When Ta5Fe (P4/mmm) is calculated with r²SCAN, the conventional cell volume is 101.2 Å³, the number of atoms in the cell is 6 and the volume per atom is 16.86 Å³. We ran GGA-PBEsol on Li4Zn4SbP3 (P-43m) and found that its conventional cell volume (12 atoms) is 198.9 Å³ and its volume per atom is 16.58 Å³. When the Na-Li-Au compound Na6Li16Au7 (Fm-3m, No. 225) is calculated with r²SCAN, the conventional cell volume is 2192 Å³ and the number of formula units Z is 4. We ran r²SCAN+rVV10 on fluorite calcium difluoride and found that its conventional cell volume (12 atoms) is 159.0 Å³. When CuPSe (C2/c, No. 15) is calculated with r²SCANh, the conventional cell volume (Z = 8) is 472.6 Å³ and the volume per atom is 19.69 Å³. We ran GGA-PBEsol on ZnFe3S4 (zinc iron sulfide) (P-43m, No. 215) (remark: not the ground state; doubtful) and found that its conventional cell volume is 118.5 Å³, its number of formula units Z is 1 and its volume per atom is 14.81 Å³. When the Gd-Fe compound GdFe2 (Fd-3m, No. 227) is calculated with r²SCAN (remark: not the ground state), the conventional cell volume is 396.2 Å³ and the number of atoms in the cell is 24. When the Zn-Pd-Cu-Sn compound ZnPdCuSn (I-4m2, No. 119) is calculated with MACE-MPA-0 (machine-learned potential), the conventional cell volume is 126.2 Å³ and the number of formula units Z is 2. When the Hf-Zr-Co-Zn compound HfZrCo2Zn (C2, No. 5) is calculated with HISS+SOC, the conventional cell volume is 152.3 Å³, the number of atoms in the cell is 10 and the volume per atom is 15.23 Å³. We ran GGA-PBEsol on rock-salt HfN (Fm-3m) and found that its conventional cell volume (Z = 4) is 90.93 Å³. When In3PAs2 (I-4m2) is calculated with GGA-PBEsol, the conventional cell volume is 326.8 Å³ and the number of formula units Z is 2. We ran MACE-MPA-0+D3(BJ) (machine-learned potential) on elpasolite LaLiCs2I6 and found that its conventional cell volume is 1747 Å³ and its number of formula units Z is 4.